First-principles data

Q: What does PET-MAD-S 1.6 (machine-learned potential) give for intermetallic Ba2Sr2ZnCd (space group Amm2)?
A: The volume of the unit cell is 504.7 Å³ and the number of formula units Z is 2.

Task: estimate the DFT (r2SCAN) result for intermetallic LaIn2 (space group P6/mmm).
Answer: volume of the unit cell 84.90 Å³ and number of formula units Z 1

Q: What does DFT (r2SCAN) give for NbPt12In3 (space group P4/mmm)?
A: The volume of the unit cell is 256.6 Å³ and the number of formula units Z is 1.

Task: estimate the DFT (r2SCAN) result for the hafnium titanium nitride HfTiN2 (space group C2/m).
Answer: volume of the unit cell 169.6 Å³ and number of formula units Z 4

Q: What does Stillinger-Weber (force field) give for ordered ZnSe0.25Te0.75 (space group P-4m2)?
A: The volume of the unit cell (8 atoms) is 215.6 Å³.

Q: What does hybrid DFT (HSE06) give for SiGe (space group C2/c)?
A: The volume of the unit cell is 342.5 Å³ and the number of formula units Z is 8.

Task: estimate the DFT (PBE) result for WTiO4 (space group Cmmm).
Answer: volume of the unit cell (12 atoms) 132.8 Å³

Q: What does DFT (PBEsol) give for In4GaP2Sb3 (space group C2)?
A: The volume of the unit cell is 465.5 Å³ and the number of formula units Z is 2.

Task: estimate the TM result for the iron iridium arsenide FeIrAs (space group P-62m).
Answer: volume of the unit cell (9 atoms) 126.4 Å³ and volume per atom 14.05 Å³

Task: estimate the vdW-DF-cx result for B-tantalum(V) oxide (space group C2/c).
Answer: volume of the unit cell (28 atoms) 332.6 Å³ and volume per atom 11.88 Å³

Task: estimate the HSEsol+SOC result for intermetallic TiTaZn4 (space group P4/mmm).
Answer: volume of the unit cell 88.62 Å³, number of atoms in the cell 6 and volume per atom 14.77 Å³

Q: What does DFT (r2SCAN) give for intermetallic HfV3MoOs (space group R3m)?
A: The volume of the unit cell (hexagonal axes) is 274.5 Å³ and the number of formula units Z is 3.

Q: What does hybrid DFT (HSE06) give for Ba1 Ge1 Li2 Te4 (space group I-42m)?
A: The volume of the unit cell (Z = 2) is 515.4 Å³.

Q: What does DFT (r2SCAN) give for kalsilite (KAlSiO4) (space group P63)?
A: The volume of the unit cell (Z = 2) is 201.5 Å³.

Q: What does DFT (r2SCAN) give for the indium ruthenium tantalum oxide In2RuTaO8 (space group P2/c)?
A: The volume of the unit cell is 285.1 Å³ and the number of formula units Z is 2.

Task: estimate the r2SCAN+rVV10 result for Ba4HfP4 (space group P-43n).
Answer: volume of the unit cell (72 atoms) 2362 Å³

Q: What does PET-OMat-S (machine-learned potential) give for PdNiSi2 (space group Pmn21)?
A: The volume of the unit cell (8 atoms) is 109.1 Å³.

Task: estimate the DFT (r2SCAN) result for Ba1 Eu1 O4 Si1 (space group Pnma).
Answer: volume of the unit cell 436.5 Å³, number of formula units Z 4 and volume per atom 15.59 Å³

Q: What does DFT (PBEsol) give for As1 B4 N1 P2 (space group Pm)?
A: The volume of the unit cell (Z = 1) is 84.02 Å³.

Q: What does DFT (r2SCAN) give for the gallium iridium oxide Ga2IrO5 (space group C2/m)?
A: The volume of the unit cell (32 atoms) is 332.2 Å³ and the volume per atom is 10.38 Å³.

Q: What does DFT (r2SCAN) give for the magnesium tin beryllium selenide Mg2SnBeSe4 (space group C2/m)?
A: The volume of the unit cell (16 atoms) is 335.0 Å³ and the volume per atom is 20.94 Å³.

Task: estimate the DFT (PBE) result for the titanium cobalt hydride TiCoH6 (space group F-43m).
Answer: volume of the unit cell (Z = 4) 210.2 Å³ and volume per atom 6.570 Å³

Task: estimate the DFT (r2SCAN) result for the lanthanum aluminum germanide La3Al4Ge2 (space group C2/m).
Answer: volume of the unit cell (Z = 2) 437.2 Å³

Q: What does MACE-MPA-0 (machine-learned potential) give for GeSiO4 (space group P-421m)?
A: The volume of the unit cell is 106.4 Å³ and the number of atoms in the cell is 12.